[DD-PBE0] InSH [Pm]: calculated electronic band gap = 3.02 eV
[DFT (r2SCAN)] Cs3InV2O8 [P-3m1]: calculated electronic band gap = 3.91 eV
[hybrid DFT (HSE06)] ZnHgGe2As4 [I-4]: calculated electronic band gap = 0.46 eV
[GW (G0W0 from r²SCAN)] NaH3Se2O6 [P21/c]: calculated electronic band gap = 7.34 eV; vs expt.: optical gap 4.95 eV (α, single crystal, 293 K, optical absorption edge)